Simulation summary

Rb4La3PuSe8 [R-3m] by r²SCAN+rVV10 -> volume of the conventional unit cell (hexagonal axes) 1593 Å³, number of formula units Z 3
cubic SnLi₆I₈ [Fm3̄m] by r²SCAN+rVV10 -> volume of the conventional unit cell (60 atoms) 1766 Å³, volume per atom 29.43 Å³
Sr3La2O5Te [P4/mmm] by DFT-LDA -> cell volume V 233.0 Å³, number of atoms in the cell 11
monoclinic SnCO₄ [C2/m] by GGA-PBEsol -> unit-cell volume 317.4 Å³, number of atoms in the cell 24, volume per atom 13.23 Å³
TaCu3 [Fm-3m] by r²SCAN -> cell volume V (16 atoms) 208.9 Å³
orthorhombic Hg₂AuBSe₂S₂ [Pmn2₁] by r²SCAN -> unit cell volume 362.2 Å³, number of atoms in the cell 16
tetragonal RuMn [P4/mmm] by GGA-PBEsol -> unit cell volume (2 atoms) 24.44 Å³
Hf5ZrC2N4 [Cmmm] by PET-MAD-S 1.6 (machine-learned potential) -> cell volume (24 atoms) 288.7 Å³
hexagonal Co₇Cr [P6̄m2] by MEAM (force field) -> unit cell volume (Z = 1) 88.54 Å³
tetragonal Nb₂BiKO₆ [P4mm] by GGA-PBEsol -> volume of the unit cell (10 atoms) 132.3 Å³
WTe2 [Pmn21] by rVV10 -> cell volume V 324.8 Å³, number of formula units Z 4
tetragonal In₈LuP₉S₃₆ [I4̄] by r²SCAN+rVV10 -> volume of the unit cell 2611 Å³, number of atoms in the cell 108